First-principles data

formula; space group; system; theory; remark; result
CdCu₂Se₂SiTe₂; Fmm2, no. 42; CB electrons; HSE06+SOC; -; "Seebeck coefficient at 300 K and a carrier concentration of 1e+18 cm⁻³ -320 uV/K; Seebeck coefficient at 300 K and a carrier concentration of 1e+19 cm⁻³ -153 uV/K; Seebeck coefficient at 300 K and a carrier concentration of 1e+20 cm⁻³ -48 uV/K"
lithium nitrate; R3̄c, no. 167; CB electrons; HSE06+SOC; -; "Seebeck coefficient at 300 K and a carrier concentration of 1e+18 cm⁻³ -716 uV/K; Seebeck coefficient at 300 K and a carrier concentration of 1e+19 cm⁻³ -518 uV/K; Seebeck coefficient at 300 K and a carrier concentration of 1e+20 cm⁻³ -320 uV/K; Seebeck coefficient at 300 K and a carrier concentration of 1e+21 cm⁻³ -131 uV/K"
B₃O₆Sb; C2, no. 5; CB electrons; HSE06+SOC; -; "Seebeck coefficient at 300 K and a carrier concentration of 1e+18 cm⁻³ -485 uV/K; Seebeck coefficient at 300 K and a carrier concentration of 1e+19 cm⁻³ -290 uV/K; Seebeck coefficient at 300 K and a carrier concentration of 1e+20 cm⁻³ -118 uV/K; Seebeck coefficient at 300 K and a carrier concentration of 1e+21 cm⁻³ -30 uV/K"
Ba6ZrO8; Fm-3m; holes; HSE06+SOC; -; "Seebeck coefficient at 300 K and a carrier concentration of 1e+18 cm⁻³ 637 uV/K; Seebeck coefficient at 300 K and a carrier concentration of 1e+19 cm⁻³ 443 uV/K; Seebeck coefficient at 300 K and a carrier concentration of 1e+20 cm⁻³ 270 uV/K; Seebeck coefficient at 300 K and a carrier concentration of 1e+21 cm⁻³ 133 uV/K"
BiCs₂F₆Rb; Fm3̄m, no. 225; p-type conduction; r2SCAN+SOC; -; "Seebeck coefficient at 300 K and a carrier concentration of 1e+18 cm⁻³ 687 uV/K; Seebeck coefficient at 300 K and a carrier concentration of 1e+19 cm⁻³ 489 uV/K; Seebeck coefficient at 300 K and a carrier concentration of 1e+20 cm⁻³ 294 uV/K; Seebeck coefficient at 300 K and a carrier concentration of 1e+21 cm⁻³ 117 uV/K"
BaCa₂H₁₄Ti₂; I4/mmm, no. 139; CB electrons; HSE06+SOC; -; "Seebeck coefficient at 300 K and a carrier concentration of 1e+18 cm⁻³ -480 uV/K; Seebeck coefficient at 300 K and a carrier concentration of 1e+19 cm⁻³ -285 uV/K; Seebeck coefficient at 300 K and a carrier concentration of 1e+20 cm⁻³ -115 uV/K; Seebeck coefficient at 300 K and a carrier concentration of 1e+21 cm⁻³ -28 uV/K"
BaBiLaO₆Sr; P1̄, no. 2; p-type conduction; r2SCAN+SOC; -; "Seebeck coefficient at 300 K and a carrier concentration of 1e+18 cm⁻³ 679 uV/K; Seebeck coefficient at 300 K and a carrier concentration of 1e+19 cm⁻³ 482 uV/K; Seebeck coefficient at 300 K and a carrier concentration of 1e+20 cm⁻³ 293 uV/K; Seebeck coefficient at 300 K and a carrier concentration of 1e+21 cm⁻³ 137 uV/K"
AsNbSi; P4/nmm, no. 129; p-type conduction; r2SCAN+SOC; The undoped crystal's own electrons and holes change the coefficient by 10 μV/K or more up to 10²¹ per cm³ at 300 K, up to 10²¹ at 600 K and up to 10²¹ at 900 K, and the second set's often at heavier doping and lower temperature too. Those values, of which some even have their sign reversed, hang on the overlap, and on giving electrons and holes the same relaxation time. r2SCAN can close a real gap. HSE06 gives these bands no gap; "Seebeck coefficient at 300 K and a carrier concentration of 1e+18 cm⁻³ 4 uV/K; Seebeck coefficient at 300 K and a carrier concentration of 1e+19 cm⁻³ 4 uV/K; Seebeck coefficient at 300 K and a carrier concentration of 1e+20 cm⁻³ 8 uV/K; Seebeck coefficient at 300 K and a carrier concentration of 1e+21 cm⁻³ 17 uV/K"
cotunnite-type lead bromide; -; CB electrons; r2SCAN+SOC; -; "Seebeck coefficient at 300 K and a carrier concentration of 1e+18 cm⁻³ -696 uV/K; Seebeck coefficient at 300 K and a carrier concentration of 1e+19 cm⁻³ -498 uV/K; Seebeck coefficient at 300 K and a carrier concentration of 1e+20 cm⁻³ -300 uV/K; Seebeck coefficient at 300 K and a carrier concentration of 1e+21 cm⁻³ -110 uV/K"
K₂P₂Si; Ibam, no. 72; p-type conduction; HSE06+SOC; -; "Seebeck coefficient at 300 K and a carrier concentration of 1e+18 cm⁻³ 571 uV/K; Seebeck coefficient at 300 K and a carrier concentration of 1e+19 cm⁻³ 374 uV/K; Seebeck coefficient at 300 K and a carrier concentration of 1e+20 cm⁻³ 192 uV/K; Seebeck coefficient at 300 K and a carrier concentration of 1e+21 cm⁻³ 60 uV/K"
RbSc(SO4)2; P-3m1; electrons; HSE06+SOC; -; "Seebeck coefficient at 300 K and a carrier concentration of 1e+18 cm⁻³ -562 uV/K; Seebeck coefficient at 300 K and a carrier concentration of 1e+19 cm⁻³ -365 uV/K; Seebeck coefficient at 300 K and a carrier concentration of 1e+20 cm⁻³ -178 uV/K; Seebeck coefficient at 300 K and a carrier concentration of 1e+21 cm⁻³ -36 uV/K"
Se₄Te; Cc, no. 9; p-type conduction; HSE06+SOC; -; "Seebeck coefficient at 300 K and a carrier concentration of 1e+18 cm⁻³ 553 uV/K; Seebeck coefficient at 300 K and a carrier concentration of 1e+19 cm⁻³ 355 uV/K; Seebeck coefficient at 300 K and a carrier concentration of 1e+20 cm⁻³ 163 uV/K; Seebeck coefficient at 300 K and a carrier concentration of 1e+21 cm⁻³ 26 uV/K"
As₂BCs₃; C2/c, no. 15; p-type conduction; HSE06+SOC; -; "Seebeck coefficient at 300 K and a carrier concentration of 1e+18 cm⁻³ 685 uV/K; Seebeck coefficient at 300 K and a carrier concentration of 1e+19 cm⁻³ 487 uV/K; Seebeck coefficient at 300 K and a carrier concentration of 1e+20 cm⁻³ 291 uV/K; Seebeck coefficient at 300 K and a carrier concentration of 1e+21 cm⁻³ 104 uV/K"
GeSbTe₃; R3̄, no. 148; CB electrons; r2SCAN+SOC; The undoped crystal's own electrons and holes change the coefficient by 10 μV/K or more up to 10¹⁸ per cm³ at 600 K and up to 10¹⁹ at 900 K, and the second set's often at heavier doping and lower temperature too. Those values hang on the gap, and on giving electrons and holes the same relaxation time. r2SCAN usually makes a gap too narrow. HSE06 gives these bands a gap of 0.34 eV; "Seebeck coefficient at 300 K and a carrier concentration of 1e+18 cm⁻³ -206 uV/K; Seebeck coefficient at 300 K and a carrier concentration of 1e+19 cm⁻³ -81 uV/K; Seebeck coefficient at 300 K and a carrier concentration of 1e+20 cm⁻³ -95 uV/K; Seebeck coefficient at 300 K and a carrier concentration of 1e+21 cm⁻³ -46 uV/K"
Cs₂H₄Mg; I4/mmm, no. 139; CB electrons; HSE06+SOC; -; "Seebeck coefficient at 300 K and a carrier concentration of 1e+18 cm⁻³ -506 uV/K; Seebeck coefficient at 300 K and a carrier concentration of 1e+19 cm⁻³ -310 uV/K; Seebeck coefficient at 300 K and a carrier concentration of 1e+20 cm⁻³ -134 uV/K; Seebeck coefficient at 300 K and a carrier concentration of 1e+21 cm⁻³ -51 uV/K"
Ag₆GeO₈S; I4₁/amd, no. 141; CB electrons; r2SCAN+SOC; The undoped crystal's own electrons and holes change the coefficient by 10 μV/K or more up to 10¹⁹ per cm³ at 300 K, up to 10²⁰ at 600 K and up to 10²⁰ at 900 K, and the second set's often at heavier doping and lower temperature too. Those values hang on the gap, and on giving electrons and holes the same relaxation time. r2SCAN can close a real gap. HSE06 gives these bands a gap of 0.78 eV; "Seebeck coefficient at 300 K and a carrier concentration of 1e+18 cm⁻³ -49 uV/K; Seebeck coefficient at 300 K and a carrier concentration of 1e+19 cm⁻³ -75 uV/K; Seebeck coefficient at 300 K and a carrier concentration of 1e+20 cm⁻³ -82 uV/K"